Simulation summary

Within GFN1-xTB (tight binding), TiO2(B) is found to have a cell volume of 253.7 Å³, a number of atoms in the cell of 24 and a volume per atom of 10.57 Å³. Within MS1, tetragonal CaWO4 is found to have a cell volume (Z = 4) of 322.1 Å³.